DFT results

formula	symmetry	case	theory	remark	result
AcBi$_3$S$_6$	P2$_1$/m, no. 11	S$_\text{Bi}$ center, site 2e at 0.34 0.25 0.9	r²SCAN+rVV10 with HSE06 band edges	further charges may be stable	zero phonon line (hole capture at charge -1) 1.03 eV; relaxation energy (hole capture at charge -1) 0.40 eV; mean phonon energy (hole capture at charge -1) 21 meV; lower bound on the Huang Rhys factor (hole capture at charge -1) 19.4; classical barrier to nonradiative capture (hole capture at charge -1) 0.25 eV; emission peak if radiative (hole capture at charge -1) 0.63 eV
CsS$_2$Sc	P6$_3$/mmc, no. 194	-	r²SCAN+rVV10	-	electron effective mass 0.55 m_e
Bi$_3$O$_7$V	P$\bar{1}$, no. 2	-	r²SCAN	-	formation energy -1.77 eV/atom
NiCuAs	F-43m	-	GGA-PBEsol	doubtful	electron-phonon coupling constant λ 1.131; electrons' mean free path at 300 K 2.468 nm
N$_3$TaTi	Ibca, no. 73	-	r²SCAN	-	density 8.12 g/cm³; energy above competing phases 45 meV/atom; cohesive energy 6.83 eV/atom
Sb$_2$SnTe$_4$	R$\bar{3}$m, no. 166	-1% uniaxial strain along [1-100]	HSE	-	computed band gap 0.54 eV
C$_{17}$H$_{12}$Cl$_2$FeO	P$\bar{1}$, no. 2	-	r²SCAN+rVV10	-	nearest neighbours (H–C) 1.08 Å; nearest neighbours (C–O) 1.23 Å; nearest neighbours (C–C) 1.38 Å; nearest neighbours (C–Cl) 1.72 Å; nearest neighbours (Fe–C) 2.02 Å
MoSi$_6$Zr$_2$ (001) surface	C222, no. 21	13.4 Å film	HSE	-	work function 3.35 eV